## Pd₄Cu₅ in I4/mmm
DFT-PBEsol results
volume of the unit cell (Z = 2): 232.5 Å³

## Lu₂PtH₂Se in R3m
r²SCAN+D3 results
volume of the unit cell (hexagonal axes): 278.3 Å³
number of atoms in the cell: 18

## Si3C2Sn in P3m1
rev-vdW-DF2 results
volume of the unit cell: 91.45 Å³
number of formula units Z: 1

## La₄AsPTe₂ in Pmm2
DFT-HSE06 results
volume of the unit cell: 248.8 Å³
number of formula units Z: 1

## Ni₂PdSn₂ in P3m1
DFT-PBEsol results
volume of the unit cell: 80.23 Å³
number of formula units Z: 1

## (C₃N₃Cl₃)(Cl₂)₃ in R3
r²SCAN+D4 results
volume of the unit cell (hexagonal axes, Z = 3): 1148 Å³

## TiIrCoGe in I-4m2
PET-OMat-S (machine-learned potential) results
volume of the unit cell: 108.8 Å³
number of atoms in the cell: 8

## wurtzite BN
DFT-PBEsol results
volume of the unit cell: 23.54 Å³
number of formula units Z: 2
volume per atom: 5.885 Å³

## Rb2Ag2BaI6 in C2/m
r²SCAN+rVV10 results
volume of the unit cell (Z = 2): 1005 Å³
volume per atom: 45.69 Å³

## YInAlSb3 in I4mm
DFT-PBE results
volume of the unit cell: 337.5 Å³
number of atoms in the cell: 12

## InGaAl₈P₁₀ in Pm
PET-OMat-S (machine-learned potential) results
volume of the unit cell: 427.5 Å³
number of atoms in the cell: 20

## Ba(BrO₃)₂ in C2/c
r²SCAN+rVV10 results
volume of the unit cell (36 atoms): 619.9 Å³

## Pd₃Nb₂Se₈ in Pbam
PET-OMat-S+D3(BJ) (machine-learned potential) results
volume of the unit cell (Z = 2): 561.9 Å³

## TaVSiO₇ in P2₁3
DFT-r2SCAN results
volume of the unit cell (40 atoms): 624.8 Å³

## Au₂S₃ in Fdd2
DFT-r2SCAN results
volume of the unit cell (40 atoms): 835.2 Å³
volume per atom: 20.88 Å³

## CuSe in P4/nmm
DFT (LDA) results
volume of the unit cell (Z = 2): 71.64 Å³

## ordered ZrTe₀.₅Se₀.₅ in P-1
PET-OMat-S (machine-learned potential) results
volume of the unit cell (8 atoms): 179.0 Å³

## GaN in P4₂/mnm
vdW-DF3-opt2 results
volume of the unit cell (8 atoms): 96.85 Å³

## InB₃O₆ in C2
DFT-r2SCAN results
volume of the unit cell: 240.0 Å³
number of atoms in the cell: 20
volume per atom: 12.00 Å³

## W₆Ru₇ in R-3m
DFT-PBEsol results
volume of the unit cell (hexagonal axes, Z = 3): 573.3 Å³
volume per atom: 14.70 Å³

## Ti₃MnZn₂N in Fd-3m
DFT-PBEsol results
volume of the unit cell: 1431 Å³
number of formula units Z: 16

## Mg6ZnSe7 in R-3m
DFT-PBEsol results
volume of the unit cell (hexagonal axes, 42 atoms): 838.3 Å³

## Pd₂O₃ in Cmmm
DFT-r2SCAN results
volume of the unit cell (Z = 4): 227.2 Å³

## Mn₂B in P-3m1
DFT-r2SCAN results
volume of the unit cell: 33.63 Å³
number of formula units Z: 1